First-principles data

| compound | case | functional | energy relative to the unstrained cell [meV/atom] | uniaxial stress, positive in tension [GPa] |
|---|---|---|---|---|
| keatite (silicon dioxide) | -0.75% uniaxial strain along [001] | DFT-PBEsol | 0.096 | -0.103 |